Simulation summary

According to r2SCAN+rVV10, C₁₀H₁₅CuN₃O₄ (#2) has an average net Bader charge per N atom of -1.29 e, an average net Bader charge per H atom of 0.09 e, an average net Bader charge per Cu atom of 1.19 e, an average net Bader charge per C atom of 0.63 e and an average net Bader charge per O atom of -1.22 e.
At the DFT (r2SCAN) level, orthorhombic Sc₂W₃O₁₂ shows an average net Bader charge per Sc atom of 2.22 e, an average net Bader charge per W atom of 3.00 e and an average net Bader charge per O atom of -1.12 e.
At the DFT (r2SCAN) level, Hf2Ag (I4/mmm) shows an average net Bader charge per Ag atom of -1.18 e.
According to DFT (r2SCAN), Cr₄Al₁₃Si₄ (#216) has an average net Bader charge per Cr atom of -1.60 e, an average net Bader charge per Al atom of 1.00 e and an average net Bader charge per Si atom of -1.66 e.
According to DFT (r2SCAN), Co₃Ni₃Pt (#176) has an average net Bader charge per Co atom of 0.33 e, an average net Bader charge per Ni atom of -0.04 e and an average net Bader charge per Pt atom of -0.88 e.
According to DFT (r2SCAN), Ti₁₂PdAl₃ (#123) has an average net Bader charge per Ti atom of 0.53 e, an average net Bader charge per Pd atom of -2.25 e and an average net Bader charge per Al atom of -1.37 e.
According to r2SCAN+rVV10, Sr₂RhAs (#38) has an average net Bader charge per Sr atom of 1.30 e, an average net Bader charge per Rh atom of -1.27 e and an average net Bader charge per As atom of -1.33 e.
According to DFT (r2SCAN), CaMgAl₃ (#119) has an average net Bader charge per Ca atom of 1.37 e, an average net Bader charge per Mg atom of 1.45 e and an average net Bader charge per Al atom of -0.94 e.